According to RPBE, the (001) surface of NiCu44Ge5 in Pmm2 (remark: relaxed again to a volume 9% larger than its try's) has an adsorption energy of H by RPBE of -0.29 eV, an adsorption energy of OH by RPBE of -0.25 eV and an adsorption energy of H less that of OH by RPBE of -0.04 eV. At the RPBE level, a (0001)-oriented CrSi2-type NbGe$_{2}$ surface (slab: large) shows an adsorption energy of H by RPBE of 0.02 eV, an adsorption energy of N by RPBE of -0.07 eV and an adsorption energy of H less that of N by RPBE of 0.086 eV.